Simulation summary

TaWPd2 (P4mm, No. 99) by vdW-DF3-opt1 => DOS within ~0.2 eV of EF 1.113 states/eV per atom, mean Fermi speed 2.695 10⁵ m/s
NaSrFe4As4 (Cmmm, No. 65) by r²SCAN => plasma energy ħω_p 1.63 eV, RMS Fermi velocity 2.03 ×10⁵ m/s, ρ0λ product 43.9 ×10⁻¹⁶ Ω m², plasma frequency along the direction where it is lowest 1.27 eV, ωp,max 1.99 eV, product of resistivity and electron mean free path along the most favourable axis 31.3 ×10⁻¹⁶ Ω m²
ScCr2S4 (Imma, No. 74) by r²SCAN => plasma energy ħω_p 1.42 eV, RMS Fermi velocity 1.93 ×10⁵ m/s, ρ0λ product 51.8 ×10⁻¹⁶ Ω m², plasma frequency along the direction where it is lowest 0.92 eV, ωp,max 2.04 eV, product of resistivity and electron mean free path along the most favourable axis 28.5 ×10⁻¹⁶ Ω m²
monoclinic cobalt monogermanide (001) deposited on orthorhombic palladium disulfide (001) by r2SCAN+rVV10 with HSE06 band edges (remark: this method failed a lab check: a barrier's change between two metals on one substrate) => electron barrier height 0.345 eV, hole barrier height 0.560 eV
fcc platinum(111) grown on titanium disilicide (001) (Fddd) by r2SCAN+rVV10 => work of separation per unit area 5.19 J m⁻², d_min (film–substrate) 2.34 Å, contact potential difference 2.25 eV
BaPbCdO2Cl2 (Cm, No. 8) by PBEsol => static relative permittivity 14
zincblende indium phosphide, Se substituting for P next to an In monovacancy by HSE06 (remark: Se_P–v_In can rearrange into a lower defect; v_In can rearrange into a lower defect) => association energy for (Se_P-V_In)^0 from Se_P^1+ + V_In^1- (> 0 is attractive) 0.96 eV, association energy for (Se_P-V_In)^1- from Se_P^1+ + V_In^2- (> 0 is attractive) 1.17 eV, association energy for (Se_P-V_In)^2- from Se_P^1+ + V_In^3- (> 0 is attractive) 1.43 eV
ScWN3 (P21/m, No. 11), antisite N on the W sublattice by r2SCAN with HSE06 band edges => N_unpaired (q = +3) 0.00, N_unpaired (q = +1) 0.00, N_unpaired (q = 0) 1, N_unpaired (q = -1) 0.00